{"formula": "trigonal ordered ZrNi2In0.5Ga0.5", "sg": "#164", "case": "(10-10)-oriented surface, film 10.8 angstroms in thickness", "xc": "vdW-DF2", "work function [eV]": 4.16}